{"formula": "magnesium orthogermanate", "sg": "No. 74", "case": "point defect Mg_Ge", "xc": "r2SCAN with HSE06 band edges", "300 K emission peak width (FWHM) for capture of a CBM electron by the -1 charge state [eV]": 0.71}
{"formula": "Suzuki phase Na6CdCl8", "case": "point defect V_Na", "xc": "r2SCAN with HSE06 band edges", "remark": "further charges may be stable", "300 K emission peak width (FWHM) for capture of a CBM electron by the 0 charge state [eV]": 0.79}
{"formula": "Al2GeO4F2", "sg": "No. 62", "case": "point defect N_O, site 4c at 0.25 0.25 0.96", "xc": "r2SCAN with HSE06 band edges", "remark": "further charges may be stable", "free-to-bound emission linewidth at 300 K (hole capture in charge state -1) [eV]": 0.79}
{"formula": "In2O3", "sg": "Pbcn", "case": "V on In's site", "xc": "r2SCAN with HSE06 band edges", "remark": "further charges may be stable", "free-to-bound emission linewidth at 300 K (hole capture in charge state +1) [eV]": 0.54}
{"formula": "Ba3SnTeS4", "sg": "No. 63", "case": "point defect Al_Sn", "xc": "r2SCAN+rVV10 with HSE06 band edges", "remark": "further charges may be stable", "300 K emission peak width (FWHM) for capture of a CBM electron by the 0 charge state [eV]": 0.39}
{"formula": "ThNBr", "sg": "P4/nmm", "case": "N on Br's site", "xc": "r2SCAN+rVV10 with HSE06 band edges", "remark": "further charges may be stable", "free-to-bound emission linewidth at 300 K (hole capture in charge state -2) [eV]": 0.55}
{"formula": "ordered Ge0.25Si0.75", "sg": "No. 115", "case": "point defect V_Ge", "xc": "r2SCAN with HSE06 band edges", "free-to-bound emission linewidth at 300 K (hole capture in charge state -1) [eV]": 0.24}
{"formula": "rutile hafnium oxide", "case": "point defect Ta_Hf", "xc": "r2SCAN with HSE06 band edges", "free-to-bound emission linewidth at 300 K (hole capture in charge state 0) [eV]": 0.73}
{"formula": "MgBe2S3", "sg": "No. 9", "case": "point defect V_S, site 4a at 0.36 0.23 0.63", "xc": "r2SCAN with HSE06 band edges", "remark": "further charges may be stable", "free-to-bound emission linewidth at 300 K (hole capture in charge state +1) [eV]": 0.59}
{"formula": "Ba3Hf2O7", "sg": "No. 139", "case": "point defect Hf_Ba, site 4e at 0 0 0.19", "xc": "r2SCAN with HSE06 band edges", "remark": "further charges may be stable", "free-to-bound emission linewidth at 300 K (hole capture in charge state +1) [eV]": 0.79}
{"formula": "spodumene (LiAlSi2O6)", "case": "point defect N_O, site 8f at 0.11 0.42 0.14", "xc": "r2SCAN with HSE06 band edges", "remark": "further charges may be stable", "300 K emission peak width (FWHM) for capture of a CBM electron by the 0 charge state [eV]": 0.91}
{"formula": "columbite magnesium niobate", "case": "point defect H_i", "xc": "r2SCAN with HSE06 band edges", "free-to-bound emission linewidth at 300 K (hole capture in charge state 0) [eV]": 0.58}
{"formula": "ordered Cd0.8Zn0.2S", "sg": "No. 160", "case": "point defect S_Cd, site 3a at 0 0 0.2", "xc": "r2SCAN with HSE06 band edges", "300 K emission peak width (FWHM) for capture of a CBM electron by the +1 charge state [eV]": 0.42}
{"formula": "Al4C2SeS", "sg": "I-4", "case": "Al vacancy", "xc": "r2SCAN with HSE06 band edges", "300 K emission peak width (FWHM) for capture of a CBM electron by the +2 charge state [eV]": 0.41}
{"formula": "monoclinic gallium(III) sulfide", "case": "point defect Cr_Ga, site 4a at 0.16 0.4 0.49", "xc": "r2SCAN with HSE06 band edges", "free-to-bound emission linewidth at 300 K (hole capture in charge state -1) [eV]": 0.35}
{"formula": "B1 calcium selenide", "case": "point defect V_Ca", "xc": "r2SCAN+rVV10 with HSE06 band edges", "300 K emission peak width (FWHM) for capture of a CBM electron by the -1 charge state [eV]": 0.37}
{"formula": "barylite-1O (BaBe2Si2O7)", "case": "point defect Ni_Be", "xc": "r2SCAN with HSE06 band edges", "free-to-bound emission linewidth at 300 K (hole capture in charge state -1) [eV]": 0.84}
{"formula": "magnesium cyanamide", "sg": "No. 194", "case": "point defect Cu_Mg", "xc": "r2SCAN with HSE06 band edges", "300 K emission peak width (FWHM) for capture of a CBM electron by the 0 charge state [eV]": 0.67}
{"formula": "CaBi2O4", "sg": "No. 15", "case": "point defect Ca_i", "xc": "r2SCAN with HSE06 band edges", "free-to-bound emission linewidth at 300 K (hole capture in charge state 0) [eV]": 0.47}
{"formula": "Ca2SiSe4", "sg": "No. 62", "case": "point defect Se_Si", "xc": "r2SCAN+rVV10 with HSE06 band edges", "remark": "further charges may be stable", "free-to-bound emission linewidth at 300 K (hole capture in charge state -1) [eV]": 0.52}
{"formula": "4H-silicon carbide", "sg": "No. 186", "case": "substitutional vanadium impurity at the C site, site 2a at 0 0 0.19", "xc": "DD-RSH-CAM", "300 K emission peak width (FWHM) for capture of a CBM electron by the +2 charge state [eV]": 0.40}